First-principles data

DFT-HSE06 gives RhCo₃ (Pm-3m) a volume of the conventional unit cell of 48.99 Å³ and a number of atoms in the cell of 4.